Sn$_{2}$NaAs$_{2}$ (space group R-3m)
functional: r2SCAN+rVV10
permittivity at 633 nm (ε1): 14
permittivity at 633 nm (ε2): 11

amorphous Al53Hf47 oxynitride with 42% N
functional: r2SCAN+rVV10
remark: a learned potential made the glass
Cahill-Pohl minimum thermal conductivity at 300 K: 1.1 W/(m K)
Cahill-Pohl minimum thermal conductivity at high temperature: 1.3 W/(m K)
longitudinal speed of sound: 5.81 km/s
transverse speed of sound: 3.09 km/s

CsNpBS4 (space group P21/m)
functional: r2SCAN
magnetisation: 0.20 T

Na2TlMnCl6 (space group R3)
functional: r2SCAN+U+rVV10
electron density of states mass: 1.8 m_e
effective density of conduction states at 300 K: 6.2e+19 per cm³
distance to the next conduction band of its spin: 0.03 eV
hole mass: 5.4 m_e
hole density of states mass: 4.5 m_e
effective density of valence states at 300 K: 2.4e+20 per cm³

L-Mg$_{2}$NF, oxygen at the nitrogen position ($\mathrm{O_{N}}$)
functional: r2SCAN with HSE06 band edges
transition level above valence band (+1/0): 3.56 eV
transition level below conduction band (+1/0): 0.04 eV

Eu$_{2}$HI$_{2}$F (space group P-4m2)
functional: HSE06
theoretical least direct gap: 3.05 eV
theoretical band gap with spin-orbit coupling: 2.70 eV

SiAs (space group R-3m)
functional: HSE06
theoretical layer band gap: 2.54 eV

Fr2NaLuBr6 (space group Fm-3m)
functional: r2SCAN+rVV10
distance to the next valence band: 0.00 eV